Calculated properties

- B₅CoHoO₁₀ (P2₁/c): r2SCAN+U Curie–Weiss temperature excluding 4f moments 4.6 K